First-principles data

When CsClF<sub>4</sub> in No. 140 is calculated with DFT-HSE06, the ε<sub>∞</sub> is 2.11, the min ω<sub>opt</sub>(Γ) is 33 cm^-1 and the wavenumber of the highest vibrational mode at the Brillouin zone center with TO–LO splitting is 683 cm^-1.

We ran DFT-PBE on MgZnO<sub>2</sub> in No. 160 ((10-10) in-plane biaxial strain of +1%) and found that its ε<sub>s</sub> is 8.0.

We ran DFT-PBEsol on Au<sub>2</sub>AgIn in No. 156 and found that its bulk elastic modulus is 114 GPa.

When TaAlRu<sub>2</sub> in No. 123 is calculated with MACE-MPA-0 (machine-learned potential) (remark: without LO-TO splitting), the top zone-centre optical mode is 352 cm^-1.